Calculated properties

When Nb0.5Mo0.5 (alloy, bcc, Im-3m) is measured, the Sommerfeld coefficient is 2.01 mJ/(mol K²). When cubic NbMo in Fd3̄m is calculated with PBEsol+DMFT, the electronic heat capacity coefficient γ is 3.288 mJ/(mol K²). In experiments on Gd3Al5O12 (Ia-3d), the density is 5.95 g/cm³ (garnet). We ran DFT (r2SCAN) on Gd₃Al₅O₁₂ garnet and found that its volume at 300 K is 11.21 Å³/atom, its density at 300 K is 5.92 g/cm³, its static bulk modulus is 185 GPa, its bulk modulus at 0 K is 180 GPa, its bulk modulus at 300 K is 178 GPa and its heat capacity at constant pressure at 300 K is 358 J/(mol K). When triclinic Co₂Fe₃Sn(PO₄)₆ in P1 is calculated with r2SCAN+U, the energy above hull is 46 meV/atom, the states at Fermi level is 0.23 per eV per atom, the unenhanced Sommerfeld coefficient is 19.4 mJ/(mol K²), the density is 3.70 g/cm³ and the formation energy with spin-orbit coupling is -2.122 eV/atom. When trigonal FeSn₂(CN)₆ in P3̄ is calculated with r2SCAN+rVV10, the vibrational entropy (50 K) is 33 J/(mol K), the vibrational entropy (100 K) is 96 J/(mol K), the vibrational entropy (200 K) is 212 J/(mol K), the vibrational entropy (298 K) is 306 J/(mol K), the vibrational entropy (600 K) is 507 J/(mol K) and the vibrational entropy (1000 K) is 675 J/(mol K).